Simulation summary

| compound | space group | system | theory | ΔE_F* (r2SCAN) [eV] |
|---|---|---|---|---|
| GaTi$_3$N$_2$ | P6$_3$/mmc | (10$\bar{1}$0)-oriented surface | DFT-r2SCAN | -2.044 |
| Ti2CuAu | P4/nmm | (001) surface, slab: large | DFT-r2SCAN | -0.57 |
| MnFeGa | Pnma | (210) surface | DFT-r2SCAN | -1.201 |